[r2SCAN meta-GGA] Y4Ni3Si (Pmm2): DOS(EF) = 0.69 per eV per atom
[r2SCAN meta-GGA] Au4Sn3 (I-43d): DOS(EF) = 0.37 per eV per atom
[r2SCAN meta-GGA] Nb2Ni3Cu (P6_3/mmc): DOS(EF) = 0.73 per eV per atom
[r2SCAN meta-GGA] TaV2Fe3 (P4/mmm): DOS(EF) = 0.68 per eV per atom
[r2SCAN meta-GGA] LaSnGe2 (P4/mmm): DOS(EF) = 0.55 per eV per atom
[r2SCAN meta-GGA] LaIrGeSi2 (I4mm): DOS(EF) = 0.28 per eV per atom
[r2SCAN meta-GGA] Ti2VRu3 (P4/mmm): DOS(EF) = 0.38 per eV per atom
[r2SCAN meta-GGA] LaY2SnC (P4/mmm): DOS(EF) = 0.46 per eV per atom
[r2SCAN meta-GGA] In8GaSn5 (I-4): DOS(EF) = 0.55 per eV per atom
[r2SCAN meta-GGA] Ca2ScPt4Ga3 (P-4m2): DOS(EF) = 0.40 per eV per atom
[r2SCAN meta-GGA] V3InC (Cmcm): DOS(EF) = 0.34 per eV per atom
[r2SCAN meta-GGA] Mg2Cu (I4/mcm): DOS(EF) = 0.33 per eV per atom
[r2SCAN meta-GGA] Ni5Al (C2/m): DOS(EF) = 0.84 per eV per atom
[r2SCAN meta-GGA] La3Ru8B6 (Fmmm): DOS(EF) = 0.70 per eV per atom
[r2SCAN meta-GGA] Y5Rh6In (Immm): DOS(EF) = 0.39 per eV per atom
[r²SCAN+rVV10] Ca3Zn2Sb4 (C2/m): DOS(EF) = 0.39 per eV per atom